{"compound": "CrSn(BO3)2", "space_group": "P-1, no. 2", "method": "r2SCAN+U", "unit cell volume [Å³]": 101.0, "number of formula units Z": 1}
{"compound": "Sc3Y2Ga2N7", "space_group": "R3m, no. 160", "method": "PBEsol", "cell volume V (hexagonal axes) [Å³]": 484.8, "number of formula units Z": 3}
{"compound": "Pd3BH", "space_group": "R3c, no. 161", "method": "r2SCAN", "volume of the conventional unit cell (hexagonal axes) [Å³]": 338.1, "number of formula units Z": 6}
{"compound": "TaN", "space_group": "I41md", "method": "PBE", "unit cell volume [Å³]": 87.42, "number of formula units Z": 4}
{"compound": "PtCu3Al6", "space_group": "P3m1", "method": "SevenNet-0 (machine-learned potential)", "conventional cell volume [Å³]": 153.1, "number of atoms in the cell": 10}
{"compound": "Bi2Ge2Se5", "space_group": "P-3m1", "method": "vdW-DF-cx", "unit cell volume (9 atoms) [Å³]": 229.0}
{"compound": "TaMo2C2", "space_group": "P4/mbm, no. 127", "method": "PBEsol", "unit-cell volume [Å³]": 111.7, "number of atoms in the cell": 10, "volume per atom [Å³]": 11.17}
{"compound": "AuGaNI", "space_group": "R3m, no. 160", "method": "PET-OMAD-S (machine-learned potential)", "unit-cell volume (hexagonal axes) [Å³]": 247.2, "number of atoms in the cell": 12, "volume per atom [Å³]": 20.60}
{"compound": "CuAu2F8", "space_group": "P2_1/c, no. 14", "method": "r2SCAN", "conventional cell volume (22 atoms) [Å³]": 302.5, "volume per atom [Å³]": 13.75}
{"compound": "CaIrPtSi2", "space_group": "I-4m2", "method": "optB86b-vdW", "conventional cell volume [Å³]": 168.2, "number of formula units Z": 2}
{"compound": "LaPd2", "space_group": "P6/mmm, no. 191", "method": "r2SCAN+SOC", "conventional cell volume (3 atoms) [Å³]": 67.76, "volume per atom [Å³]": 22.59}
{"compound": "AlSiS3", "space_group": "P-31m", "method": "r2SCAN+rVV10", "conventional cell volume [Å³]": 195.9, "number of formula units Z": 2}
{"compound": "Ta4NbV3W4Mo4", "space_group": "Amm2, no. 38", "method": "PBEsol", "unit cell volume [Å³]": 499.6, "number of formula units Z": 2}
{"compound": "BaLaAuS3", "space_group": "Cmcm", "method": "r2SCAN+rVV10", "cell volume V [Å³]": 613.7, "number of formula units Z": 4}
{"compound": "V6MoFe", "space_group": "P4/mmm, no. 123", "method": "PET-OMat-S (machine-learned potential)", "volume of the conventional unit cell [Å³]": 105.8, "number of formula units Z": 1}
{"compound": "TlDyP2Se6", "space_group": "P2_1, no. 4", "method": "r2SCAN+rVV10", "cell volume [Å³]": 516.2, "number of formula units Z": 2}